Simulation summary

Calculations on CrLi2Cl4 (C2/m) with r2SCAN+U yield a volume of the unit cell of 277.5 Å³ and a number of atoms in the cell of 14.
With vdW-DF-C09, we obtain for gallium orthovanadate (GaVO4) (Cmcm) a unit-cell volume (Z = 4) of 276.4 Å³.
Calculations on SnTi2N (P6_3/mmc) with r2SCAN meta-GGA yield a cell volume of 115.9 Å³ and a number of formula units Z of 2.
Calculations on HgCdCl4 (C2/m) with r2SCAN+D3(BJ) yield a unit cell volume of 303.0 Å³ and a number of formula units Z of 2.
Calculations on PtLa5Sb2 (Pbam) with r2SCAN+rVV10 yield a cell volume of 505.3 Å³ and a number of atoms in the cell of 16.
Calculations on TiCo4Ga3 (I4/mmm) with r2SCAN meta-GGA yield a unit cell volume of 191.8 Å³ and a number of atoms in the cell of 16.
Calculations on TiAu4 (I4/m) with HSE06 hybrid DFT yield a unit cell volume (Z = 2) of 168.9 Å³.
Calculations on V3MgLi2O8 (P31c) with PBE+U yield a cell volume V (Z = 2) of 292.9 Å³.